First-principles data

| Compound | Space group | Method | Result |
|---|---|---|---|
| CmOI | P4/nmm | r²SCAN+rVV10 | Cm-site μ$_{spin}$ magnitude (incl. SO coupling) 6.18 Bohr magnetons |
| Hf1 Li4 Pa3 Se8 | R$\bar{3}$m | r²SCAN | absolute value of the spin moment μ$_S$ at the Pa site (SOC included) 1.21 Bohr magnetons; absolute value of the spin moment μ$_S$ at the Hf site (SOC included) 0.35 Bohr magnetons |
| Hf2 Mn1 N4 Sr1 | Cmcm | r²SCAN | absolute value of the spin moment μ$_S$ at the Mn site (SOC included) 3.10 Bohr magnetons |
| In3 Sn3 U2 | Pmmm | r²SCAN | absolute value of the spin moment μ$_S$ at the U site (SOC included) 2.33 Bohr magnetons |
| Co1 Ir1 Si1 Ti1 | F$\bar{4}$3m | r²SCAN | absolute value of the spin moment μ$_S$ at the Co site (SOC included) 1.66 Bohr magnetons; absolute value of the spin moment μ$_S$ at the Ir site (SOC included) 0.22 Bohr magnetons; net spin magnetisation including spin-orbit coupling 1.99 μB per formula unit |
| Na3 Pu2 S6 Sc1 | C2/m | r²SCAN | absolute value of the spin moment μ$_S$ at the Pu site (SOC included) 4.52 Bohr magnetons |
| Bi5 Co1 Fe4 O15 | P1 | r²SCAN+U | absolute value of the spin moment μ$_S$ at the Co site (SOC included) 2.89 Bohr magnetons; absolute value of the spin moment μ$_S$ at the Fe site (SOC included) 3.88 Bohr magnetons; net spin magnetisation including spin-orbit coupling 1.00 μB per formula unit |
| PbTh2N2 | I4/mmm | r²SCAN | absolute value of the spin moment μ$_S$ at the Pb site (SOC included) 0.00 Bohr magnetons |
| Fe1 La1 O6 W1 | Pc | r²SCAN+U | absolute value of the spin moment μ$_S$ at the Fe site (SOC included) 4.00 Bohr magnetons |
| Rb3 Sc3 Se8 U1 | R$\bar{3}$m | r²SCAN+rVV10 | absolute value of the spin moment μ$_S$ at the U site (SOC included) 1.81 Bohr magnetons; net spin magnetisation including spin-orbit coupling 1.89 μB per formula unit |
| Mg2 Mn1 O6 Ta1 | P2$_1$/m | r²SCAN+U | absolute value of the spin moment μ$_S$ at the Mn site (SOC included) 3.36 Bohr magnetons |
| Fe1 O6 Ru1 Sn1 | P4$_2$nm | r²SCAN | absolute value of the spin moment μ$_S$ at the Fe site (SOC included) 3.80 Bohr magnetons; absolute value of the spin moment μ$_S$ at the Ru site (SOC included) 1.47 Bohr magnetons; net spin magnetisation including spin-orbit coupling 2.02 μB per formula unit |
| Sn1 V1 Zr1 | P4/nmm | r²SCAN | absolute value of the spin moment μ$_S$ at the V site (SOC included) 1.71 Bohr magnetons |
| Cl6 Np1 Tl2 | P2$_1$/c | r²SCAN+rVV10 | absolute value of the spin moment μ$_S$ at the Np site (SOC included) 2.71 Bohr magnetons; net spin magnetisation including spin-orbit coupling 2.87 μB per formula unit |
| SrPuN2 | P63/mmc | r²SCAN | absolute value of the spin moment μ$_S$ at the Pu site (SOC included) 3.58 Bohr magnetons; absolute value of the spin moment μ$_S$ at the N site (SOC included) 0.17 Bohr magnetons; net spin magnetisation including spin-orbit coupling 3.85 μB per formula unit |
| Ba2Cu2SbO6 | C2/m | r²SCAN | absolute value of the spin moment μ$_S$ at the Cu site (SOC included) 0.33 Bohr magnetons; net spin magnetisation including spin-orbit coupling 1.00 μB per formula unit |
| Cr1 Cu1 Pt2 | P4/mmm | r²SCAN | absolute value of the spin moment μ$_S$ at the Cr site (SOC included) 3.16 Bohr magnetons; net spin magnetisation including spin-orbit coupling 3.29 μB per formula unit |
| Mn1 Sb2 Ti4 | I4/mcm | r²SCAN | absolute value of the spin moment μ$_S$ at the Ti site (SOC included) 0.61 Bohr magnetons; absolute value of the spin moment μ$_S$ at the Mn site (SOC included) 2.36 Bohr magnetons; net spin magnetisation including spin-orbit coupling 0.89 μB per formula unit |
| KIn2WF8 | C2/m | r²SCAN+U | absolute value of the spin moment μ$_S$ at the W site (SOC included) 0.90 Bohr magnetons |
| Ag2 Cu1 F8 Pb1 | P$\bar{1}$ | r²SCAN | absolute value of the spin moment μ$_S$ at the Ag site (SOC included) 0.46 Bohr magnetons; absolute value of the spin moment μ$_S$ at the Cu site (SOC included) 0.86 Bohr magnetons |
| Cs2 Ni1 Se4 Ta1 | C2/c | r²SCAN+rVV10 | absolute value of the spin moment μ$_S$ at the Ni site (SOC included) 0.85 Bohr magnetons; net spin magnetisation including spin-orbit coupling 1.00 μB per formula unit |
| Mn2 Pt8 Ti1 | C2/m | r²SCAN | absolute value of the spin moment μ$_S$ at the Mn site (SOC included) 3.98 Bohr magnetons |
| Pu1 Rb3 Se8 Y3 | R$\bar{3}$m | r²SCAN+rVV10 | absolute value of the spin moment μ$_S$ at the Pu site (SOC included) 3.98 Bohr magnetons; net spin magnetisation including spin-orbit coupling 3.88 μB per formula unit |
| Co3 Ir3 Nb2 | Amm2 | r²SCAN | absolute value of the spin moment μ$_S$ at the Co site (SOC included) 1.48 Bohr magnetons |
| Ag1 Ba2 O6 U1 | C2/m | r²SCAN | absolute value of the spin moment μ$_S$ at the Ag site (SOC included) 0.38 Bohr magnetons |
| Cd2 Np1 O8 Rh1 | Cmmm | r²SCAN | absolute value of the spin moment μ$_S$ at the Rh site (SOC included) 0.74 Bohr magnetons |
| FrPu2Cl6 | C2/m | r²SCAN+rVV10 | absolute value of the spin moment μ$_S$ at the Pu site (SOC included) 4.92 Bohr magnetons; net spin magnetisation including spin-orbit coupling 10.72 μB per formula unit |
| Mn1 O4 Yb1 | I4$_1$/amd | r²SCAN+U | absolute value of the spin moment μ$_S$ at the Yb site (SOC included) 0.73 Bohr magnetons; absolute value of the spin moment μ$_S$ at the Mn site (SOC included) 1.53 Bohr magnetons; net spin magnetisation including spin-orbit coupling 1.13 μB per formula unit |
| Cs2 F12 Pu1 V3 | C2/m | r²SCAN+U | absolute value of the spin moment μ$_S$ at the Pu site (SOC included) 4.20 Bohr magnetons |
| Cs1 Np1 Te2 | P6$_3$/mmc | r²SCAN+rVV10 | absolute value of the spin moment μ$_S$ at the Np site (SOC included) 3.72 Bohr magnetons; net spin magnetisation including spin-orbit coupling 3.88 μB per formula unit |
| Co1 Ni4 Pt1 | Imma | r²SCAN | absolute value of the spin moment μ$_S$ at the Co site (SOC included) 2.05 Bohr magnetons; absolute value of the spin moment μ$_S$ at the Ni site (SOC included) 0.79 Bohr magnetons; absolute value of the spin moment μ$_S$ at the Pt site (SOC included) 0.28 Bohr magnetons; net spin magnetisation including spin-orbit coupling 5.10 μB per formula unit |
| CmPt$_2$ | Fd$\bar{3}$m | r²SCAN | Cm-site μ$_{spin}$ magnitude (incl. SO coupling) 6.70 Bohr magnetons |